Simulation summary

[r²SCAN] (010) PtNi₄La surface (space group Cmmm, orthorhombic) (remark: on the LaPt side of (010), with the saddle 0.79 eV below the gas): barrier to splitting gaseous H2O in r2SCAN = 0.00 eV
[r²SCAN] (012) PtNi₃Si₄ surface (space group P2₁/m, monoclinic) (remark: on (012), with the saddle 0.35 eV below the gas): barrier to splitting gaseous H2O in r2SCAN = 0.00 eV